DFT (PBEsol) run on CsSr5N10 (P4/mmm) finished: total magnetic moment = 0.00 μB per formula unit
DFT (r2SCAN) run on HfFeSi2 (Pbam) finished: total magnetic moment = 0.00 μB per formula unit
DFT (PBEsol) run on Cu₃NiCo₄ (R-3m, rhombohedral) (remark: another spin order may be lower) finished: total magnetic moment = 7.00 μB per formula unit
DFT (r2SCAN) run on MoCoBa₂O₆ (I4/mmm, tetragonal) finished: total magnetic moment = 0.00 μB per formula unit
DFT (PBE) run on CrAlLi₂S₄ (R-3m, rhombohedral) finished: total magnetic moment = 0.00 μB per formula unit
r²SCANh run on VTiO₄ (C222₁, orthorhombic) finished: total magnetic moment = 1.00 μB per formula unit
DFT (r2SCAN) run on BeTiB (Imma, orthorhombic) finished: total magnetic moment = 0.00 μB per formula unit
DFT (r2SCAN) run on ReLuCa₂O₆ (P2₁/c, monoclinic) finished: total magnetic moment = 0.00 μB per formula unit
DFT (r2SCAN) run on Pr8CoV3O16(AsO4)4 (I-42m) (remark: 4f moments left out) finished: total magnetic moment = 4.00 μB per formula unit
r²SCAN+rVV10 run on Gd2S3 (Pnma) finished: total magnetic moment = 0.00 μB per formula unit
DFT (r2SCAN) run on BiAg₂SbS₄ (R-3m, rhombohedral) finished: total magnetic moment = 0.00 μB per formula unit
r²SCAN+rVV10 run on Cr2SnBi4 (P4/mbm) finished: total magnetic moment = 0.00 μB per formula unit